Simulation summary

InAlI4 in P21/m, monoclinic by r²SCAN+rVV10 shifted to the HSE06 gap => direct-transition absorption onset at α = 1 × 10⁴ cm⁻¹ 3.83 eV, calculated absorption onset relative to the band gap 0.37 eV, direct-transition absorption onset at α = 10 × 10⁴ cm⁻¹ 4.08 eV, direct contribution to the absorption coefficient at 589 nm 0.00 per μm, limiting efficiency of a 0.5-micrometre-thick solar cell based on the direct absorption spectrum 0.3 %
Sn2PSe in R-3m, rhombohedral by DFT (r2SCAN) => occupied Se 4p band center relative to the Fermi level -3.39 eV
IrPtTe6 in R-3, rhombohedral by hybrid DFT (HSE06) => near-Fermi-level density of states (DOS, window half-width ≈ 0.2 eV) 0.298 states/eV per atom
Heusler Au2MnIn by DFT (r2SCAN) => real permittivity ε′ at 633 nm -10, imaginary relative permittivity (2nk) at 633 nm 14
Y2Ge2O7(100) surface in P43212, tetragonal, top layer O (out of YGeO2), then half a layer of O, half a layer of O, YGeO (out of YGeO2) and Y, from the bulk band edges by DFT (r2SCAN) => conduction band minimum below the vacuum level 3.2 eV
Ca2Ru2O7 in Fd-3m, double counting: fixed, bands: pbesol, kelvin: 600 by PBEsol+DMFT at 600 K with a fixed double counting => relative DMFT spectral weight of the magnetic ions at the poorer gap edge (taken as 0 for no gap or a gap set by a wide band) 0.00 %
Co16MoO4(TeO6)4(TeO3)3 in P1, triclinic by r²SCAN+U+rVV10 => mass density 5.62 g/cc, energy relative to competing phases 29 meV per atom
HfAgGe2 in P4/nmm by HSE03 => calculated band-gap energy 0.0 eV